Simulation summary

Formula  Symmetry  Functional  Result
C8H8Br2N4O2Re  C2/c  r2SCAN+rVV10  minimum nitrogen–hydrogen bond distance d_min 1.02 angstrom; minimum carbon–hydrogen bond distance d_min 1.08 angstrom; minimum carbon–oxygen bond distance d_min 1.16 angstrom; minimum carbon–nitrogen bond distance d_min 1.33 angstrom; minimum rhenium–carbon bond distance d_min 1.90 angstrom; minimum rhenium–bromine bond distance d_min 2.53 angstrom
Ba1 Hf1 Se3  C2/c  r2SCAN+rVV10  minimum hafnium–selenium bond distance d_min 2.66 angstrom; minimum barium–selenium bond distance d_min 3.29 angstrom